| Crystal | Space group | Case | Functional | Remark | Result |
|---|---|---|---|---|---|
| As<sub>4</sub>GeSe<sub>7</sub> | #164 | CB electrons | r2SCAN + SOC | The undoped crystal's own electrons and holes change the coefficient by 10 μV/K or more up to 10¹⁸ per cm³ at 600 K and up to 10¹⁹ at 900 K, and the second set's often at heavier doping and lower temperature too. Those values hang on the gap, and on giving electrons and holes the same relaxation time. r2SCAN usually makes a gap too narrow. HSE06 gives these bands a gap of 0.66 eV | Seebeck coefficient (1e+18 cm⁻³ doping, 900 K) -71 μV K⁻¹; Seebeck coefficient (1e+19 cm⁻³ doping, 900 K) -201 μV K⁻¹; Seebeck coefficient (1e+20 cm⁻³ doping, 900 K) -213 μV K⁻¹; Seebeck coefficient (1e+21 cm⁻³ doping, 900 K) -128 μV K⁻¹ |
| La2GeTe | R3m | - | r2SCAN+rVV10 shifted to the HSE06 gap | - | calculated blueshift of the absorption onset from the bandgap 0.00 eV; direct absorption edge (α = 10 μm⁻¹) 0.90 eV; linear absorption coefficient (direct transitions, 589 nm) 25 per μm; theoretical maximum power conversion efficiency of a 0.5 μm thick solar cell from direct absorption 3.5 % |
| AgO<sub>5</sub>PPd | #2 | 300 K | r²SCAN | - | 50% quantile of the κ<sub>L</sub>-weighted phonon frequency distribution for a 100 nm grain size 78 cm^-1; 90% quantile of the κ<sub>L</sub>-weighted phonon frequency distribution for a 100 nm grain size 380 cm^-1 |
| NpRb<sub>2</sub>S<sub>6</sub>Sr<sub>2</sub> | #12 | - | r2SCAN+rVV10 | - | hole effective mass along the b axis 1.7 m_0; hole effective mass perpendicular to the bc plane 2.4 m_0; hole effective mass along c 5.8 m_0 |
| Cd2Mn3O8 | C2/m | at 300 K | r2SCAN+U | - | a-axis lattice thermal conductivity 9.0 W m⁻¹ K⁻¹; LTC along the b-axis 10 W m⁻¹ K⁻¹; lattice thermal conductivity along [001] 13 W m⁻¹ K⁻¹ |
| MnN | #216 | - | r2SCAN+rVV10 | - | net magnetization 0.00 μ_B/atom |
| AlCo<sub>2</sub>GaMn<sub>2</sub>Pd<sub>2</sub> | #115 | - | r²SCAN | - | Mn 3d contribution to N(E<sub>F</sub>) in states per eV per Mn atom 0.26; Co 3d contribution to N(E<sub>F</sub>) in states per eV per Co atom 0.23; Pd 4d contribution to N(E<sub>F</sub>) in states per eV per Pd atom 0.10; Ga 4s contribution to N(E<sub>F</sub>) in states per eV per Ga atom 0.036; Ga 4p contribution to N(E<sub>F</sub>) in states per eV per Ga atom 0.24; Al 3p contribution to N(E<sub>F</sub>) in states per eV per Al atom 0.23 |
| RhTi<sub>2</sub> | #63 | - | r2SCAN+D3(BJ)-ATM | - | density of states within about 0.2 eV of the Fermi energy 0.832 states/eV per atom |
| cubic perovskite CsF<sub>3</sub>Mg | - | free holes | r2SCAN + SOC | - | Seebeck coefficient (1e+18 cm⁻³ doping, 600 K) 838 μV K⁻¹; Seebeck coefficient (1e+19 cm⁻³ doping, 600 K) 640 μV K⁻¹; Seebeck coefficient (1e+20 cm⁻³ doping, 600 K) 443 μV K⁻¹; Seebeck coefficient (1e+21 cm⁻³ doping, 600 K) 254 μV K⁻¹ |
| Br<sub>7</sub>MnRb<sub>4</sub> | #12 | - | r2SCAN+U+rVV10 | - | ΔE<sub>hull</sub> 51 meV atom⁻¹; density 3.68 g/cm3 |
| O<sub>4</sub>WZn<sub>2</sub> | #15 | O<sub>i</sub>, Δμ at the growth limit of lowest defect ΔH<sub>f</sub> | r2SCAN with HSE06 band edges | further charges may be stable | formation energy in the 0 charge state with the Fermi level at the valence band maximum 0.27 eV; formation energy in the -2 charge state with the Fermi level at the valence band maximum 4.14 eV |
| Fe<sub>2</sub>Ni<sub>5</sub> | #15 | - | EAM (force field) | - | V/N 11.2 A^3/atom |